## CaCuN [P4/mmm]
r2SCAN results
unit cell volume: 45.87 Å³
number of formula units Z: 1

## In3PdSr4 [#25]
r2SCAN results
volume of the unit cell (Z = 1): 272.4 Å³
volume per atom: 34.05 Å³

## epsilon-SnCu3 [#59]
PBE results
cell volume V (Z = 2): 117.3 Å³

## Ti12Rb5N18 [#10]
r2SCAN results
unit cell volume (Z = 1): 441.7 Å³

## Na2Cs2OAt2 [#139]
r2SCAN+D3(BJ) results
unit-cell volume: 504.3 Å³
number of atoms in the cell: 14

## Li2Ti2Ni2GaAl [P-4m2]
r2SCAN results
unit-cell volume: 101.4 Å³
number of atoms in the cell: 8
volume per atom: 12.67 Å³

## CsCl-type YAs [Pm-3m]
r2SCAN results
unit cell volume (2 atoms): 45.60 Å³

## Ga2Ni2PtIrTi2 [#115]
PBEsol results
unit cell volume: 108.5 Å³
number of atoms in the cell: 8
volume per atom: 13.56 Å³

## Cs2CeAs2O8 [#141]
r2SCAN results
unit cell volume: 977.1 Å³
number of formula units Z: 4

## Al2Cu2PdRhTi2 [#115]
r2SCAN results
volume of the conventional unit cell (8 atoms): 112.2 Å³

## rock-salt lead sulphide
PBEsol results
volume of the unit cell (8 atoms): 205.6 Å³

## CoGe2Al6 [#189]
SevenNet-0 (machine-learned potential) results
unit cell volume: 150.6 Å³
number of formula units Z: 1

## Ni5AsTe2 [#139]
r2SCAN+rVV10 results
cell volume (Z = 2): 257.6 Å³

## Bi2Au3NaKCs [#160]
PET-OMAD-S (machine-learned potential) results
unit cell volume (hexagonal axes, 24 atoms): 722.2 Å³

## PdCuSc3 [#10]
vdW-DF3-opt2 results
volume of the unit cell: 197.8 Å³
number of atoms in the cell: 10

## uranyl oxide [#221]
r2SCAN results
volume of the conventional unit cell (4 atoms): 70.96 Å³